Computed values

Bi3RhO7 (C2221) / r²SCAN / electronic density of states N(E_F) with SO coupling: 0.44 per eV per atom
SrAl4Sb2O12 (I4/m), holes / r²SCAN with spin–orbit coupling / Seebeck coefficient α for a doping density of 1e+18/cm³ at 600 K: 658 μV K⁻¹ / Seebeck coefficient α for a doping density of 1e+19/cm³ at 600 K: 460 μV K⁻¹ / Seebeck coefficient α for a doping density of 1e+20/cm³ at 600 K: 265 μV K⁻¹ / Seebeck coefficient α for a doping density of 1e+21/cm³ at 600 K: 87 μV K⁻¹
Fe3InSn2 (P6/mmm) / r²SCAN (remark: not the ground state; doubtful) / volume per atom: 18 Å^3/atom
Na3NdY2S6 (C2/m) / r²SCAN shifted to the HSE06 gap (remark: 4f levels left out) / photon energy hν at the 1 per micron onset of direct absorption: 3.92 eV / theoretical absorption edge offset above E_g: 0.72 eV / photon energy hν at the 10 per micron onset of direct absorption: 4.00 eV / 589 nm absorption coefficient due to k-conserving transitions: 0.00 per μm / ideal PCE at 0.5 μm absorber thickness (direct transitions only): 0.2 %
La6P2NTe3 (C2/m) / r²SCAN+rVV10 / free-carrier plasma frequency: 2.98 eV / v_F,rms: 4.55 ×10⁵ m/s / resistivity–mean free path product (ρλ): 26.2 ×10⁻¹⁶ Ω m² / lowest plasma frequency ω_p: 2.02 eV / highest plasma frequency ω_p in any direction: 3.36 eV / resistivity scaling figure of merit ρλ for the best axis: 20.6 ×10⁻¹⁶ Ω m²
Hf4TaIn3 (I4/mmm) / r²SCAN / bulk modulus K: 115 GPa
Rb2PtAuO4 (Amm2) / r²SCAN shifted to the HSE06 gap / refractive index extrapolated to infinite wavelength: 2.11 / electronic contribution to the dielectric constant: 4.44 / long-wavelength birefringence: 0.987 / refractive-index anisotropy at 589 nm: 1.993 / photon energy hν at the 1 per micron onset of direct absorption: 1.75 eV / theoretical absorption edge offset above E_g: 0.05 eV
LaAgOS (P4/nmm), oxygen vacancy / r²SCAN with HSE06 band edges (remark: further charges may be stable; The perfect crystal gains by a distortion that a defect or a carrier set off in another calculation, so it is probably unstable at 0 K, and these numbers are for the undistorted form) / PL FWHM (300 K, hole capture, initial charge +1): 0.43 eV
Pr2(HPO3)3·H2O (P2_1/c), calcium dopant on a praseodymium site, 4e Wyckoff site, (x, y, z) = (0.09, 0.21, 0.46) / r²SCAN with HSE06 band edges (remark: further charges may be stable) / ZPL energy for electron capture by the 0 charge state: 5.66 eV / Franck–Condon shift for electron capture at charge 0: 1.33 eV / average phonon energy ⟨ħω⟩ for electron trapping at a defect of charge 0: 67 meV / lower limit of the Huang-Rhys parameter for electron capture at q = 0: 19.8 / classical activation energy for non-radiative electron capture by a centre of charge 0: 3.51 eV / photoluminescence peak energy for radiative recombination of a conduction-band electron with the defect in charge state 0: 4.33 eV
CaAu (Cmcm) / GGA-PBEsol (remark: without LO-TO splitting) / highest phonon wavenumber at q = 0 (without LO–TO splitting): 193 cm⁻¹
Ba3Sr2Ca8 (C2/m) / r²SCAN / average partial charge on barium by Bader partitioning: 0.61 e / average partial charge on strontium by Bader partitioning: 0.63 e / average partial charge on calcium by Bader partitioning: -0.38 e
Lu(CH3ON)2(HCO2)3 (C2) / r²SCAN with spin–orbit coupling / spin splitting of the valence band: 0.00 meV / energy separation of the spin-split conduction bands: 1 meV
BaSrZrO4 (I4mm) / r²SCAN / phonon frequency ω of the mode with the highest Raman intensity: 570 cm⁻¹ / % of total integrated Raman intensity in the dominant peak: 47 / scattering efficiency of the most intense Raman band: 42 ×10⁻⁹ per cm per sr / Raman efficiency summed over all modes: 89 ×10⁻⁹ per cm per sr / mean optical dielectric constant: 4.03
MnFe3Al2 (Cmmm), under 6 GPa pressure / GGA-PBEsol / net magnetization: 0.3 μB/atom
Cu2ZnIn2S5 (Cm) / r²SCAN / stiffness matrix element C46: -5.8 GPa
antifluorite Mg2C / HSE / theoretical VBM–CBM gap: 1.4 eV
Ca2Co2Ge2C (C2/m) / r²SCAN / abs(C_Q) for Co: 29.5 MHz / highest ν_NQR(Co): 6.15 MHz / principal EFG component V_zz at the Ge site: 10.5 ×10²¹ V/m² / Ge quadrupolar asymmetry parameter η_Q: 0.58 / abs(C_Q) for Ge: 50.0 MHz / highest ν_NQR(Ge): 8.09 MHz
TmCo6Ge6 (P6/mmm) / r²SCAN / Ge–Ge nearest-neighbor distance: 2.41 Å / minimum Co–Ge interatomic distance: 2.42 Å / minimum Tm–Ge interatomic distance: 2.67 Å
Pa2ICl8 (C2/m) / HSE / largest magnitude of the magnetisation integrated over one Pa-centred atomic sphere: 0.42 Bohr magnetons
Ba4PCl5 (Immm) / r²SCAN+rVV10 shifted to the HSE06 gap / theoretical absorption edge offset above E_g: 0.06 eV / photon energy hν at the 10 per micron onset of direct absorption: 3.11 eV / 589 nm absorption coefficient due to k-conserving transitions: 0.00 per μm / ideal PCE at 0.5 μm absorber thickness (direct transitions only): 14.0 %
wurtzite InSb (P63mc), holes / HSE06 with spin–orbit coupling / Seebeck coefficient α for a doping density of 1e+18/cm³ at room temperature: 296 μV K⁻¹ / Seebeck coefficient α for a doping density of 1e+19/cm³ at room temperature: 160 μV K⁻¹ / Seebeck coefficient α for a doping density of 1e+20/cm³ at room temperature: 71 μV K⁻¹
stibnite Sb2S3 (Pnma), P on S's site, site 4c at 0.38 0.25 0.56 / r²SCAN+rVV10 with HSE06 band edges / ZPL energy for electron capture by the 0 charge state: 1.40 eV / Franck–Condon shift for electron capture at charge 0: 0.45 eV / average phonon energy ⟨ħω⟩ for electron trapping at a defect of charge 0: 19 meV / lower limit of the Huang-Rhys parameter for electron capture at q = 0: 23.7 / classical activation energy for non-radiative electron capture by a centre of charge 0: 0.51 eV / photoluminescence peak energy for radiative recombination of a conduction-band electron with the defect in charge state 0: 0.95 eV
Mg2GeSiN4 (Pmn2_1), phosphorus dopant on a silicon site, in the growth environment that most promotes this defect / r²SCAN with HSE06 band edges / defect formation energy ΔH_D,q (q = +1, E_F = E_V): -1.45 eV / defect formation energy ΔH_D,q (q = -1, E_F = E_V): 5.51 eV
IrNiSi (P4/nmm) / TPSS / density of states within about 0.2 eV of the Fermi energy: 0.787 states/eV per atom
NaBiHf2O6 (R3), uniaxial [11-20] strain of +3% / HSE / theoretical E_g (direct): 4.495 eV
RaThSb2 (R-3m) / r²SCAN+rVV10 / conduction-band effective mass parallel to the ab plane: 0.28 m0 / m_e* along c: 0.25 m0
La2O2(SeO3) (Pc) / r²SCAN / phonon frequency ω of the mode with the highest Raman intensity: 820 cm⁻¹ / % of total integrated Raman intensity in the dominant peak: 17 / scattering efficiency of the most intense Raman band: 160 ×10⁻⁹ per cm per sr / Raman efficiency summed over all modes: 950 ×10⁻⁹ per cm per sr / mean optical dielectric constant: 3.67
SrTa2O6 (Pnma) / r²SCAN / bulk modulus K: 137 GPa
Ba2CoSbO6 (I4/mmm) / r²SCAN+U / magnitude of the spin contribution to the cobalt magnetic moment in the presence of SOC: 2.93 Bohr magnetons
glassy 45.5La2O3–50.7HfO2–3.7Ta2O5 (mol%) / r²SCAN+rVV10 (remark: a learned potential made the glass) / phonon heat capacity C_v(100 K) in the harmonic approximation: 0.147 J g⁻¹ K⁻¹ / phonon heat capacity C_v(150 K) in the harmonic approximation: 0.208 J g⁻¹ K⁻¹ / phonon heat capacity C_v(200 K) in the harmonic approximation: 0.252 J g⁻¹ K⁻¹ / phonon heat capacity C_v(250 K) in the harmonic approximation: 0.283 J g⁻¹ K⁻¹ / phonon heat capacity C_v(300 K) in the harmonic approximation: 0.304 J g⁻¹ K⁻¹ / phonon heat capacity C_v(400 K) in the harmonic approximation: 0.330 J g⁻¹ K⁻¹
La4Mg3Ga (R-3m) / PET-OMAD-S (machine-learned potential) / lowest ω_opt(Γ) (< 0 if imaginary): 50.00 cm⁻¹
(01-11)-oriented HgBi2 surface (P-3m1) / r²SCAN / E_vac − E_F: 4.1 eV